DFT-PBEsol predicts that GeSi2 [P3m1] has a volume of the unit cell (6 atoms) of 125.9 Å³.
BEEF-vdW predicts that Ag2Br3Cl [Pm] (remark: doubtful: it relaxed to a cell whose proportions differ from the given one's by over 8%) has a volume of the unit cell of 187.8 Å³, a number of atoms in the cell of 6 and a volume per atom of 31.30 Å³.